Calculated properties

crystal & symmetry & case & functional & result \\
\hline
TlSr$_2$MnO$_5$ & P4/mmm & - & r2SCAN+U & density 6.91 g/cm³; energy above competing phases 37 meV/atom \\
CoAsO$_4$ & Cmmm & - & r2SCAN & volume 8.9 Å³/atom \\
LiFeSe2 & R3m & - & r2SCAN+rVV10 & volume 22.0 Å³/atom \\
Ni4MnO5 & R-3m & element: Ni & PBEsol+U+V & mean U by linear response 7.50 eV; mean V to the ligands by linear response 0.70 eV; d share of the valence-band top by PBEsol+U+V 34 % \\
Mo4NiP & P4/mcc & - & r2SCAN & volume 13.9 Å³/atom \\
NaMoO$_3$ & Pnma & - & r2SCAN & width of the clear window above the lowest plasmon 1.27 eV; width of the hyperbolic range of photon energy 0.00 eV; chroma C* 78; lightness L* 62; redness a* 53; yellowness b* 58 \\
BaMoO$_3$ & C2/c & - & r2SCAN+U & net magnetic moment 0.00 μB/atom \\
CsVO$_2$ & I$\bar{4}$2d & start: HSE06 & spin-polarised G₀W₀@HSE06 & margin from the conduction edge up to the lowest empty d level by G0W0 from HSE06 0.00 eV \\